First-principles data

compound, symmetry, theory, remark, result
LaMn₂Si₂, "I4/mmm, tetragonal", PBE, other calculations of this phase find no net moment, total magnetic moment 3.59 μB per formula unit
Hf₆N₅, "C2/m, monoclinic", PBEsol, -, magnetic moment 0.00 μB per formula unit
CsK₄Cl₅, "C2/m, monoclinic", r²SCAN+rVV10, -, total spin moment per formula unit 0.00 μB
mullite-type BiMn₂O₅, -, revPBE, in its own antiferromagnetic order, magnetic moment 0.00 μB/formula unit
Ba₂Pb, "C2/m, monoclinic", HSE06, -, magnetic moment per formula unit 0.00 μB
MgMnBr₆, "P3̄1m, trigonal", r²SCAN+U+rVV10, -, net moment 3.00 μB/formula unit
cesium titanium(IV) iodide (Cs₂TiI₆), "Fm3̄m, cubic", rev-vdW-DF2, -, magnetic moment 0.00 μB/formula unit
Ag₂RaGeS₄, "I4̄2m, tetragonal", r2SCAN, -, net moment 0.00 μB/formula unit
W₃S₇, "P1, triclinic", r²SCAN+rVV10, -, magnetic moment 0.00 μB/formula unit
Y₅Si₂Te₂, "Cmce, orthorhombic", r2SCAN, -, magnetic moment 1.87 μB per formula unit
cementite (triiron carbide), -, BLYP, -, total spin moment 5.73 μB/formula unit
Cr2N, P-31m, r2SCAN, -, magnetic moment 0.00 μB per formula unit